Simulation summary

Calculations on SrIrAl (No. 57) with r2SCAN meta-GGA yield a DOS at EF with SOC of 0.39 per eV per atom.
Calculations on a neutral Hf vacancy in HfS3 (P21/m) (Hf-rich) with r²SCAN+rVV10 yield a change in total magnetization of 0.0 μ_B.
With r2SCAN meta-GGA, we obtain for FeNiGaAl (No. 47) a ΔEf of -0.3 eV per atom.
With r2SCAN meta-GGA, we obtain for Sc2InPuO8 (No. 65) a volume per atom of 13 Å³ per atom.
With r2SCAN meta-GGA, we obtain for Y2MoO6 (No. 13) a shear modulus G of 72 GPa and an elastic modulus (E) of 187 GPa.
With r2SCAN meta-GGA, we obtain for Hg3PF6 (No. 162) a volume-normalised absorption cross-section of a small spherical particle in water over 400–700 nm of 83 μm²/μm³ and a volume-normalised absorption cross-section of a small spherical particle in water over 700–1350 nm of 0.63 μm²/μm³.
With G0W0@r²SCAN, before the exciton, we obtain for SrCaSn (No. 62) a calculated fundamental gap from G0W0 without electron–hole interaction of 0.84 eV.
With r2SCAN meta-GGA, we obtain for Y3ZnN (No. 221) a shear modulus G of 66.1 GPa, an elastic modulus (E) of 158 GPa, a Poisson ratio (ν) of 0.20, a theoretical density of 5.31 g/cm³, a hydrostatic bulk modulus of 87.0 GPa and a universal elastic anisotropy index of 0.02.
Calculations on Mg2ZrPt3 (No. 164) with r2SCAN meta-GGA yield a plasma frequency of 5.35 eV, a r.m.s. Fermi speed of 6.27 ×10⁵ m/s, a ρ0λ product of 11.3 ×10⁻¹⁶ Ω m², a smallest principal plasma frequency of 5.30 eV, a largest intraband plasma frequency of 5.38 eV and a ρλ along the most favorable axis of 11.2 ×10⁻¹⁶ Ω m².
Calculations on 4H-SiC with an a-Ti0.6Hf0.4O2 overlayer with r²SCAN with hybrid band edges (remark: a learned potential made the glass; this method failed a lab check: barrier for electrons) yield an electron barrier height of -0.0760 eV.
With r2SCAN meta-GGA, we obtain for CaTlInPbBr6 (No. 146) a conduction-band effective mass of 1.16 m0.
Calculations on C26H26Cd2N4O10 (No. 2) with r²SCAN+rVV10 yield a layer thickness d (between outermost atomic centres) of 9.55 Å, a d_interlayer (bulk) of 7.58 Å and a shortest distance between atoms in adjacent layers of 1.71 Å.
With r²SCAN+rVV10 with HSE06 band edges, we obtain for F on O's site in C19H20O (Cmc21) (in equilibrium with the phases into which the crystal would decompose) an E_form (EF at midgap) of 1.43 eV.
Calculations on YMnC2 (No. 63) (+−+− spin arrangement) with DFT (PBEsol) yield an average DOS within approximately ±0.4 eV of the Fermi level of 0.541 states/eV per atom, a maximum atom-resolved spin moment of 1.003 μ_B and an energy relative to the ferromagnetically initialized state of 48.64 meV per Mn atom.
Calculations on Ba2Sr3O5 (No. 164) with r2SCAN meta-GGA yield a net magnetic moment μ of 0.0 Bohr magnetons per atom.
Calculations on Y3NbO7 (No. 20) with r2SCAN meta-GGA yield an average Y vibrational frequency ωav of 182 1/cm, an average Nb vibrational frequency ωav of 249 1/cm and an average O vibrational frequency ωav of 413 1/cm.